crystal	space group	theory	reflectivity at 450 nm [%]	reflectivity at 550 nm [%]	reflectivity at 633 nm [%]	reflectivity at 650 nm [%]
InBi2	I4/mmm	r2SCAN+rVV10	75	69	69	69
NbNiAuZn	P4mm	r2SCAN	43	53	59	59